{"formula": "Pd3Pb2Sb(11-20)", "sg": "No. 194", "xc": "r2SCAN+rVV10", "surface energy per unit area [J/m2]": 1.08}
{"formula": "kagome Fe3Sn2(10-11)", "sg": "No. 166", "xc": "DFT-r2SCAN", "surface energy per unit area [J/m2]": 1.06}
{"formula": "Tl2S3", "sg": "Cmc21", "case": "(130) surface", "xc": "r2SCAN+rVV10", "surface energy per unit area [J/m2]": 0.33}
{"formula": "Sc2CoGa8(113)", "sg": "No. 123", "case": "ISPIN = 1", "xc": "DFT-r2SCAN", "surface energy per unit area [J/m2]": 1.14}